calcium sulfide (space group P6₃/mmc), +1% uniaxial strain along [11-20], other dimensions held
functional: BEEF-vdW
energy relative to the unstrained cell: 0.636 meV/atom
uniaxial stress, positive in tension: 0.972 GPa

Bi₂NiGaO₆ (space group R3)
functional: r2SCAN+U
elastic constant (C15): -4.7 GPa

ZnSc₂HfO₆ (space group R-3)
functional: PBEsol
hole mass (harmonic mean over directions): 1.223 m_e
shear modulus (Hill average): 56.56 GPa
Young's modulus (Hill average): 148.4 GPa
elastic constant C11: 338.7 GPa
elastic constant C12: 123.9 GPa

MgTiVO₄ (space group P4₁22)
functional: r2SCAN+U
energy of formation: -3.0 eV per atom

sodalite-type Ca₄Al₆WO₁₆ (space group I-43m)
functional: r2SCAN+D4
bulk modulus: 90 GPa
measured: Ca4Al6WO16 (sodalite type): bulk modulus 59 GPa

MgCdSTe (space group P3m1)
functional: r2SCAN
remark: without LO-TO splitting
top optical phonon: 345 cm⁻¹

Pd13Sb2 (space group P-1), 121Sb Mössbauer spectrum
functional: r2SCAN
isomer shift against InSb (Sb): 1.81 mm/s
quadrupole coupling (Sb): -1.15 mm/s
field gradient Vzz (Sb): 2.63 ×10²¹ V/m²
field gradient's asymmetry (Sb): 0.12

Zr₅Ge₄ (space group P6₃/mcm), Nb atom occupying a Zr lattice site (8-fold site), 1 in 20
functional: r2SCAN+SOC
density of states within about 0.4 eV of the Fermi level: 0.435 states/eV per atom

AgScSe₂ (space group P-3m1)
functional: HSE06+D3
computed band gap: 1.3 eV

FrAu₂CuS₂ (space group C2/m)
functional: r2SCAN
volume: 30 Å³ per atom

Ba₂Pt₆InGe (space group C2/m)
functional: r2SCAN
elastic constant (C11): 134 GPa
elastic constant (C12): 76.5 GPa
elastic constant (C13): 75.2 GPa
elastic constant (C22): 153 GPa
elastic constant (C23): 70.5 GPa
elastic constant (C33): 136 GPa

BiRhO₃ (space group Pnma)
functional: r2SCAN shifted to the HSE06 gap
computed onset above band gap: 0.27 eV
onset of direct absorption at 10 per μm: 2.21 eV
direct absorption at 589 nm: 5.5 per μm
efficiency of an ideal solar cell 0.5 μm thick by direct absorption: 19.1 %

CoRh₅Ga₄ (space group P4/mmm)
functional: r2SCAN
log moment slope with log volume: 0.31
hydrostatic bulk modulus: 209 GPa

NiIr₂F₈ (space group C2/m)
functional: r2SCAN+U
energy of formation: -1.6 eV per atom

hcp gadolinium (space group P6₃/mmc)
functional: r2SCAN
bulk modulus: 38 GPa
measured: bulk modulus 37 GPa (hcp, isothermal)

LaIr₂Si (space group Cmcm)
functional: r2SCAN
shear modulus: 68.5 GPa
Young's modulus: 181 GPa
Poisson ratio: 0.32
density: 12.1 g/cm³
hydrostatic bulk modulus: 169 GPa
universal anisotropy index: 0.18

LaPuNI₂Br (space group C2/m)
functional: r2SCAN+rVV10
electrons per atom (filled shells, La 5d): 1.4
band centre from the valence band top (filled shells, La 5d): -3.17 eV
electrons per atom (filled shells, La 4f): 0.2
band centre from the valence band top (filled shells, La 4f): -2.40 eV
electrons per atom (filled shells, Pu 6d): 1.6
band centre from the valence band top (filled shells, Pu 6d): -3.34 eV

BaSc4Si5O17 (space group P21/m)
functional: r2SCAN
mean Bader charge (Ba): 1.66 e
mean Bader charge (Sc): 2.17 e
mean Bader charge (Si): 3.33 e
mean Bader charge (O): -1.59 e

ScTiCu₄ZnGa (space group P4/mmm)
functional: r2SCAN
states at the Fermi level per eV per atom of its element (Sc 3d): 0.81
states at the Fermi level per eV per atom of its element (Ti 3d): 1.07
states at the Fermi level per eV per atom of its element (Cu 3d): 0.11
states at the Fermi level per eV per atom of its element (Zn 3d): 0.008
states at the Fermi level per eV per atom of its element (Ga 4s): 0.019
states at the Fermi level per eV per atom of its element (Ga 4p): 0.21

Ti₂Ni₅Pt (space group Pbam)
functional: r2SCAN
electrons per atom (filled shells, Ti 3d): 2.9
band centre from the Fermi level (filled shells, Ti 3d): -3.42 eV
electrons per atom (filled shells, Ni 3d): 8.8
band centre from the Fermi level (filled shells, Ni 3d): -2.64 eV
electrons per atom (filled shells, Pt 5d): 8.9
band centre from the Fermi level (filled shells, Pt 5d): -4.93 eV

Ti₃InN (space group Pm-3m), start: r²SCAN
functional: G₀W₀@r2SCAN
lifetime of electrons at 2 eV by G0W0: 2.2 fs
inelastic mean free path of electrons at 2 eV by G0W0: 0.4 nm
lifetime of holes at 2 eV by G0W0: 5.0 fs
inelastic mean free path of holes at 2 eV by G0W0: 0.9 nm
inelastic mean free path of electrons at 5 eV by G0W0: 0.4 nm

LaCu₂InO₄ (space group P-3m1)
functional: PBEsol
volume: 16 Å³ per atom

NH₄NaSO₄·2H₂O (001) surface (space group P2₁2₁2₁), Na-terminated, with O beneath
functional: r2SCAN+rVV10
surface energy: 0.4 J/m²

nitrogen (space group R-3c), +2.4% shear strain between [1-100] and [11-20]
functional: rev-vdW-DF2
mean distance to the nearest neighbour: 1.111 Å
shortest distance from N to its first shell of neighbours: 1.111 Å
longest distance from N to its first shell of neighbours: 1.111 Å

La2Pd5P2 (space group P4/mmm)
functional: HSE06
computed band gap: 0.0 eV

Na₅AmTaP₄ (space group Cc)
functional: r2SCAN
other spins edge below the valence band top: 1.16 eV
other spins edge above the conduction band bottom: 0.40 eV

Mg₂Au₅Ga (space group Pbam)
functional: r2SCAN
resistivity times mean free path along worst axis: 12.3 ×10⁻¹⁶ Ω m²

Cs₂Ac₂NpS₆ (space group C2/m)
functional: r2SCAN+rVV10
energy above hull: 51 meV/atom
cohesive energy: 5.04 eV/atom
density: 4.88 g/cm³
formation energy with spin-orbit coupling: -2.070 eV/atom

Pca21 ZrO2(110) on Ia-3 Sc2O3(110)
functional: r2SCAN+rVV10 with HSE06 band edges
valence offset (film less substrate): 0.283 eV
conduction offset (film less substrate): 0.0988 eV

Ra5SrS6 (space group C2/m)
functional: r2SCAN+rVV10
energy above hull: 20 meV/atom
cohesive energy: 4.70 eV/atom
density: 5.70 g/cm³
formation energy with spin-orbit coupling: -2.302 eV/atom

KBaP (space group F-43m)
functional: r2SCAN+D3(BJ)
static permittivity: 10

Y₃RhSi₂ (001) surface (space group Pnma), Y-terminated, with Si beneath
functional: r2SCAN
surface energy: 1.2 J/m²